r2SCAN gives Ti2Ni2Pd [#127] a reflectance (450 nm) of 56 %, a reflectance (550 nm) of 51 %, a reflectance (633 nm) of 49 % and a reflectance (650 nm) of 48 %.